First-principles data

At the r²SCAN with HSE06 band edges level, Ag vacancy in AgCd2AlO4 (I-42m) (in equilibrium with the phases into which the crystal would decompose) (remark: further charges may be stable) shows a defect formation energy at mid-gap of 1.01 eV.
At the r²SCAN with HSE06 band edges level, the N_i defect in orthorhombic magnesium tin nitride (in equilibrium with the host's decomposition products) (remark: further charges may be stable) shows a defect formation energy at mid-gap of 3.17 eV.
At the r²SCAN+rVV10 with HSE06 band edges level, the V_O defect in anhydrous calcium tartrate (C4H4CaO6) (C2/c) (8f (0.1, 0.46, 0.8), at equilibrium with the competing phases the host would decompose into) shows a defect formation energy at mid-gap of 0.38 eV.
At the r²SCAN with HSE06 band edges level, the F_O defect in Ga3Sr3SbSi2O14 (P321) (2d (1/3, 2/3, z) with z = 0.78, growth limit where the defect's ΔHf is lowest) shows a defect formation energy at mid-gap of 0.24 eV.
At the r²SCAN with HSE06 band edges level, the Mg_Al defect in defect chalcopyrite Al2HgSe4 (I-4) (2c site at fractional coordinates (0, 0.5, 0.25), growth optimized for forming this defect) shows a defect formation energy at mid-gap of 0.62 eV.
According to r²SCAN with HSE06 band edges, the Cl_O defect in dilithium peroxide (Li2O2) (P-62m) (Wyckoff position 2e at (0, 0, 0.31), chemical potentials fixed by the host's decomposition products) has a defect formation energy at mid-gap of 2.38 eV.
At the r²SCAN+rVV10 with HSE06 band edges level, the V_Sb defect in Ba2GeSb4S10 (P42/mbc) (Wyckoff position 8h (0.13, 0.41, 0), at the chemical potential limit most favourable to the defect) (remark: further charges may be stable) shows a defect formation energy at mid-gap of 0.87 eV.
According to r²SCAN with HSE06 band edges, the V_Al defect in lanthanum aluminium oxide (LaAlO3) (Cmcm) (4c site at fractional coordinates (0, 0.41, 0.25), growth optimized for forming this defect) has a defect formation energy at mid-gap of 2.12 eV.
At the r²SCAN with HSE06 band edges level, the Se_Si defect in olivine-type Mg2SiSe4 (at the chemical potential limit most favorable to the defect) shows a defect formation energy at mid-gap of 1.78 eV.
According to r²SCAN with HSE06 band edges, the F_O defect in strontium vanadate fluoride (Sr5V3O12F) (P63/m) (12i site, fractional coordinates 0.09, 0.34, 0.57, growth regime where this defect forms most readily) (remark: further charges may be stable) has a defect formation energy at mid-gap of 0.25 eV.
At the r²SCAN with HSE06 band edges level, the Cr_Y defect in YAG (yttrium aluminium garnet) (Ia-3d) (at the chemical potential limit most favorable to the defect) (remark: further charges may be stable) shows a defect formation energy at mid-gap of 1.77 eV.
At the r²SCAN+rVV10 with HSE06 band edges level, O on Se's site in 2H-MoSe2 (P63/mmc) (in the growth that favours it most) (remark: The perfect crystal gains by a distortion that a defect or a carrier set off in another calculation, so it is probably unstable at 0 K, and these numbers are for the undistorted form) shows a defect formation energy at mid-gap of 0.65 eV.
According to r²SCAN with HSE06 band edges, the Li_i defect in ferroelectric orthorhombic hafnium(IV) oxide (at the chemical potential limit most favorable to the defect) (remark: further charges may be stable) has a defect formation energy at mid-gap of 0.26 eV.
According to r²SCAN with HSE06 band edges, the Y_i defect in yttrium oxide fluoride (YOF) (P21/c) (at the chemical potential limit most favorable to the defect) (remark: further charges may be stable) has a defect formation energy at mid-gap of 1.68 eV.
At the r²SCAN with HSE06 band edges level, the F_O defect in MgMoO4·H2O (P-1) (2i site, fractional coordinates 0.14, 0.63, 0.83, growth regime where this defect forms most readily) shows a defect formation energy at mid-gap of 0.81 eV.
At the r²SCAN+rVV10 with HSE06 band edges level, the F_Te defect in ZnMgLa2Te5 (Cmc21) (Wyckoff 4a (0, 0.29, 0.02), at the chemical potential limit that most favors the defect) (remark: further charges may be stable) shows a defect formation energy at mid-gap of 1.16 eV.
At the r²SCAN+rVV10 with HSE06 band edges level, the Sc_Y defect in In3Sc2YSe6 (C2/m) (at the chemical potential limit most favorable to the defect) shows a defect formation energy at mid-gap of 0.00 eV.
According to r²SCAN+rVV10 with HSE06 band edges, the N_S defect in Tl3SbS3 (R3m) (at the chemical potential limit most favorable to the defect) (remark: further charges may be stable) has a defect formation energy at mid-gap of 3.25 eV.
At the r²SCAN with HSE06 band edges level, F vacancy in LiAuF4 (C2/c) (site 8f at 0.13 0.34 0.18, in the growth that favours it most) shows a defect formation energy at mid-gap of 1.35 eV.
At the r²SCAN+rVV10 with HSE06 band edges level, the Li_Zn defect in kesterite SnZnCuAgSe4 (at the chemical potential limit most favorable to the defect) shows a defect formation energy at mid-gap of 0.31 eV.
At the r²SCAN with HSE06 band edges level, the Cr_Cu defect in VCu3Te3S (R3m) (at the chemical potential limit most favorable to the defect) shows a defect formation energy at mid-gap of 1.42 eV.
According to r²SCAN with HSE06 band edges, Fe on Zn's site in CuZn2GaS4 (I-42m) (in the growth that favours it most) (remark: further charges may be stable) has a defect formation energy at mid-gap of 0.12 eV.
At the r²SCAN with HSE06 band edges level, the V_Rh defect in RhSbS3 (Pnma) (at the chemical potential limit most favorable to the defect) (remark: further charges may be stable) shows a defect formation energy at mid-gap of 1.39 eV.
According to r²SCAN+rVV10 with HSE06 band edges, the H_i defect in ordered Cs0.4Rb0.6Br (C2/m) (at the chemical potential limit most favorable to the defect) has a defect formation energy at mid-gap of 1.97 eV.